Q: What does PET-OMat-S (machine-learned potential) give for diindium pentatelluride (I4/m, #87)?
A: The unit cell volume is 516.6 Å³ and the number of formula units Z is 2.

Task: estimate the DFT-PBEsol result for Ba₃Mg₃CuAu₂ (P6̄2m, #189).
Answer: volume of the conventional unit cell (Z = 1) 252.0 Å³ and volume per atom 28.00 Å³